DFT results

Calculations on Li2AgPb (space group F-43m) with r2SCAN yield a states at the Fermi level of 0.26 per eV per atom. Calculations on Sr₂Co₂O₅ (strontium cobalt oxide) (space group Pm, No. 6) with r2SCAN+U yield a states at the Fermi level of 0.070 per eV per atom. Calculations on the Cr-Mn-Rh-Zn compound CrMnRhZn (space group F-43m, No. 216) with r2SCAN yield a states at the Fermi level of 0.35 per eV per atom. With r2SCAN, we obtain for the Ca-Y compound CaY (space group P-3m1, No. 164) a states at the Fermi level of 0.75 per eV per atom. Calculations on LaPd₃Rh₄O₁₂ (lanthanum palladium rhodium oxide) (space group Im-3, No. 204) with r2SCAN yield a states at the Fermi level of 0.50 per eV per atom. Calculations on Sc₂FeGe₂ (scandium iron germanide) (space group C2/m, No. 12) with r2SCAN yield a states at the Fermi level of 0.39 per eV per atom. Calculations on Rh₄SnSb₃ (rhodium tin antimonide) (space group Pm, No. 6) with r2SCAN yield a states at the Fermi level of 0.42 per eV per atom. Calculations on the Zr-Co-Pt compound Zr₂CoPt₉ (space group P4/mmm, No. 123) with r2SCAN yield a states at the Fermi level of 0.59 per eV per atom. Calculations on the Sc-Pd-Au compound Sc₄PdAu₃ (space group Pmmm, No. 47) with r2SCAN yield a states at the Fermi level of 0.62 per eV per atom. Calculations on NbMnNiPt (space group Pmmm) with r2SCAN yield a states at the Fermi level of 0.30 per eV per atom. With r2SCAN, we obtain for the V-W-Ir compound VWIr₃ (space group P-1, No. 2) a states at the Fermi level of 0.74 per eV per atom. With r2SCAN+rVV10, we obtain for In₄GeS₃ (space group Pmmn, No. 59) a states at the Fermi level of 0.20 per eV per atom. Calculations on the Sr-Ag-Au-Ga compound Sr₂Ag₄AuGa₃ (space group P-4m2, No. 115) with r2SCAN yield a states at the Fermi level of 0.43 per eV per atom. Calculations on CsRbAlF₆ (cesium rubidium aluminum fluoride) (space group P3m1, No. 156) with r2SCAN yield a states at the Fermi level of 1.15 per eV per atom. Calculations on ordered Mg₀.₅Zn₀.₅Cu (space group P4/mmm, No. 123) with r2SCAN yield a states at the Fermi level of 0.25 per eV per atom. With r2SCAN, we obtain for Mn3Zn (space group P4/mmm) a states at the Fermi level of 0.55 per eV per atom. Calculations on VMnRuSi (vanadium manganese ruthenium silicide) (space group F-43m, No. 216) with r2SCAN yield a states at the Fermi level of 0.16 per eV per atom. Calculations on the Hf-Cu-Ga compound Hf₃Cu₂Ga₄ (space group C2/m, No. 12) with r2SCAN yield a states at the Fermi level of 0.37 per eV per atom. With r2SCAN+rVV10, we obtain for La₄Te₃ (lanthanum telluride) (space group I-43d, No. 220) a states at the Fermi level of 0.33 per eV per atom. With r2SCAN, we obtain for the La-Ni-Ga compound La₃NiGa₁₀ (space group Pmmm, No. 47) a states at the Fermi level of 0.30 per eV per atom. Calculations on Tb₂BiO₂ (terbium bismuth oxide) (space group I4/mmm, No. 139) with r2SCAN yield a states at the Fermi level of 0.12 per eV per atom. With r2SCAN, we obtain for Ba2Ca3InAl5 (space group P-6m2) a states at the Fermi level of 0.52 per eV per atom. Calculations on the Ca-Rh-Cu compound Ca₃RhCu₃ (space group C2/m, No. 12) with r2SCAN yield a states at the Fermi level of 0.39 per eV per atom. Calculations on Sc₅Zr₃N₈ (scandium zirconium nitride) (space group R-3m, No. 166) with r2SCAN yield a states at the Fermi level of 0.21 per eV per atom.